Simulation summary

Calculations on the 121Sb nuclear gamma resonance (NGR) spectrum of tetragonal Gd2ZnSb4 (P-4m2) with r2SCAN+rVV10 yield a site-averaged isomer shift δ_IS (rel. to InSb) of -0.06 mm/s.

Calculations on the 121Sb nuclear gamma resonance (NGR) spectrum of rhombohedral Fe3CrSb2(PO4)6 (R3) with DFT-r2SCAN yield a site-averaged isomer shift δ_IS (rel. to InSb) of -8.26 mm/s.

With DFT-r2SCAN, we obtain for the 121Sb nuclear gamma resonance (NGR) spectrum of rhombohedral Ti2MnPtSb2 (R3m) a site-averaged isomer shift δ_IS (rel. to InSb) of 2.49 mm/s.

Calculations on the 121Sb nuclear gamma resonance (NGR) spectrum of monoclinic Sc5HfSb6 (C2/m) with r2SCAN+rVV10 yield a site-averaged isomer shift δ_IS (rel. to InSb) of 1.45 mm/s.

With DFT-r2SCAN, we obtain for the 121Sb nuclear gamma resonance (NGR) spectrum of tetragonal V2AlSb3 (P-4m2) a site-averaged isomer shift δ_IS (rel. to InSb) of 0.71 mm/s.